First-principles data

Task: estimate the HSE06 hybrid DFT result for orthorhombic Sr2GeO4 [#70].
Answer: calculated band gap 5.2 eV

Q: What does HSE06 hybrid DFT give for VSe5 [Cmcm]?
A: The calculated band gap is 0.0 eV.

Task: estimate the HSE06 hybrid DFT result for monoclinic Ca7Ge3N2 [#12].
Answer: calculated band gap 0.0 eV

Q: What does r²SCAN+rVV10 give for monoclinic C3H12GaP [#11]?
A: The calculated band gap is 5.3 eV.

Task: estimate the HSE06 hybrid DFT result for orthorhombic KLiUTe3 [#63].
Answer: calculated band gap 1.7 eV

Q: What does HSE06 hybrid DFT give for monoclinic PdCuTe2Se2 [#10] (superlattice with a 3 + 3 repeat)?
A: The calculated band gap is 0.0 eV.

Q: What does r2SCAN meta-GGA give for hexagonal CePdZn [#189]?
A: The calculated band gap is 0.0 eV.

Task: estimate the DD-r²SCANH with spin-orbit coupling result for orthorhombic Cs3TlHf2O6 [#40].
Answer: calculated band gap 5.3 eV

Q: What does r2SCAN meta-GGA give for tetragonal TaRuCu [#107]?
A: The calculated band gap is 0.0 eV.

Q: What does HSE06 hybrid DFT give for triclinic Ba2Cu2GaF12 [#2]?
A: The calculated band gap is 0.8 eV.

Task: estimate the r2SCAN meta-GGA result for La2RhAuC [P4/mmm].
Answer: calculated band gap 0.0 eV

Q: What does HSE06 hybrid DFT give for monoclinic Ba2SrCaTe4 [#10]?
A: The calculated band gap is 2.3 eV.